[HSE06] Pr2(HPO3)3·H2O (space group P21/c), substitutional F on the O site (FO), site 4e at 0.34 0.12 0.8 (remark: 4f levels left out): (+1/-1) defect level above the top of the valence band = 4.13 eV, (+1/-1) defect level below the bottom of the conduction band = 3.30 eV
[r2SCANh] YTiTaO6 (space group P2/m): ion-clamped dielectric constant = 4.36, lowest zone-centre optical mode frequency = -24 cm-1, ω_max(Γ) with LO–TO splitting = 790 cm-1
[r2SCAN with spin–orbit coupling] Sr3SbBO3 (space group P63/mmc), hole-type charge carriers: maximum power factor divided by relaxation time at 300 K = 14 ×10¹⁰ W/(m K² s), maximum power factor divided by relaxation time at 600 K = 28 ×10¹⁰ W/(m K² s), maximum power factor divided by relaxation time at 900 K = 35 ×10¹⁰ W/(m K² s)
[r2SCAN with spin–orbit coupling] fluorite HfO2, hole-type charge carriers: absolute Seebeck coefficient S(T = 600 K) at doping level N = 1e+18 cm⁻³ = 720 μV/K, absolute Seebeck coefficient S(T = 600 K) at doping level N = 1e+19 cm⁻³ = 522 μV/K, absolute Seebeck coefficient S(T = 600 K) at doping level N = 1e+20 cm⁻³ = 326 μV/K, absolute Seebeck coefficient S(T = 600 K) at doping level N = 1e+21 cm⁻³ = 147 μV/K
[r2SCAN+rVV10] Sr5CaBi4 (space group C2/m): real part of the dielectric function at 633 nm = 13, imaginary permittivity ε″ at 633 nm = 7.7
[r2SCAN] Sc2ZrPtO (space group P4/mmm): D(EF) with spin-orbit interaction = 0.75 per eV per atom, binding energy per atom relative to free atoms (SOC included) = 6.09 eV/atom
[r2SCAN+rVV10 shifted to the HSE06 gap] Cd2SnAs4 (space group Pnma): refractive index n along [100] at λ = 589 nm = 4.19, nb(589 nm) = 3.89, nc(589 nm) = 4.39
[r2SCAN] Zr3Ta2Ga3 (space group P63/mcm): average volume per atom = 19 A^3/atom